DFT results

monoclinic Sn₂CdMgO₄ (space group Pm) by DFT (PBEsol) => volume of the unit cell 127.9 Å³, number of formula units Z 1
trigonal Ag₄Ti₃C₂ (space group P3̄m1) by DFT (r2SCAN) => unit cell volume (9 atoms) 130.6 Å³
orthorhombic Bi₂GaRbCs₂ (space group Ibam) by r2SCAN+rVV10 => unit cell volume 1065 Å³, number of formula units Z 4, volume per atom 44.37 Å³
orthorhombic zirconium titanate (space group Pmc2₁) by rigid-ion Morse (force field) => cell volume V (12 atoms) 142.4 Å³
Tl2MnGeSe4 (space group I-42m) by r2SCAN+rVV10 => unit-cell volume (Z = 2) 420.0 Å³
monoclinic B₂NAs (space group C2/m) by GFN1-xTB (tight binding) => unit cell volume 163.0 Å³, number of atoms in the cell 16
orthorhombic arsenic pentoxide (space group P2₁2₁2₁) by hybrid DFT (HSE06) => cell volume V 341.6 Å³, number of formula units Z 4, volume per atom 12.20 Å³
hexagonal AlPtY (space group P6̄2m) by WC => conventional cell volume 174.5 Å³, number of atoms in the cell 9, volume per atom 19.39 Å³
Fe13Zn3 (space group Amm2) by DFT (r2SCAN) => cell volume (32 atoms) 386.2 Å³, volume per atom 12.07 Å³
cubic Zn₄Li₄PN₃ (space group P4̄3m) by WC => cell volume 132.5 Å³, number of formula units Z 1
cubic AlFeSc₂O₆ (space group Fm3̄m) by DFT (PBE) => cell volume 391.3 Å³, number of formula units Z 4
orthorhombic Ag₄PdPt (space group Pmmm) by EAM (force field) => conventional cell volume (Z = 1) 94.94 Å³
tetragonal In₅NSb₄ (space group I4̄) by DFT (r2SCAN) => volume of the conventional unit cell (Z = 2) 599.5 Å³
orthorhombic AlMg₂NaTe₄ (space group Pmn2₁) by r2SCAN+rVV10 => cell volume V (Z = 2) 540.2 Å³
tetragonal Ga₂CuPd (space group P4/mmm) by rMS-RPBEl (remark: doubtful: it relaxed to a cell whose proportions differ from the given one's by over 8%) => unit cell volume (4 atoms) 56.03 Å³
Na4Cd3ZnF12 (space group R3) by DFT (r2SCAN) => conventional cell volume (hexagonal axes) 819.6 Å³, number of formula units Z 3